Simulation summary

Ba₂CoIn₂O₆ (Cm, no. 8) was studied in PBE+U, where its volume of the unit cell (Z = 2) equals 363.0 Å³.